First-principles data

Q: What does r²SCAN+U give for BeCoF4 [I-4]?
A: The cell volume is 196.9 Å³ and the number of atoms in the cell is 12.

Q: What does DFT (r2SCAN) give for LuAlO3 (LuAP) [P6_3cm]?
A: The cell volume (30 atoms) is 335.4 Å³.

Task: estimate the SevenNet-0 (machine-learned potential) result for Mo2Si6W [C222].
Answer: cell volume 244.5 Å³ and number of atoms in the cell 18

Task: estimate the non-SCC DFTB (tight binding) result for moganite (silica) [C2/c].
Answer: cell volume (36 atoms) 451.8 Å³

Q: What does DFT (PBEsol) give for MgSnZn3O5 [Imm2]?
A: The cell volume (Z = 2) is 261.2 Å³.

Q: What does DFT (r2SCAN) give for Cu23Sn6 [Fm-3m]?
A: The cell volume is 1637 Å³ and the number of formula units Z is 4.

Q: What does DFT (r2SCAN) give for MoNi4V8W3 [I4/mmm]?
A: The cell volume is 422.3 Å³ and the number of formula units Z is 2.

Task: estimate the r²SCAN+U result for LiFeO2 (lithium iron(III) oxide) [P6_222].
Answer: cell volume (Z = 3) 164.6 Å³

Task: estimate the DFT (r2SCAN) result for γ-titanium aluminide.
Answer: cell volume (2 atoms) 32.12 Å³ and volume per atom 16.06 Å³

Task: estimate the DFT (r2SCAN) result for AlFe5Ga2 [I4/mmm].
Answer: cell volume (16 atoms) 201.3 Å³

Q: What does DFT (r2SCAN) give for L12 Pd3Pt [Pm-3m]?
A: The cell volume (Z = 1) is 60.08 Å³.

Q: What does DFT (PBE) give for PdSi2 [P6_3/mmc]?
A: The cell volume is 91.90 Å³ and the number of formula units Z is 2.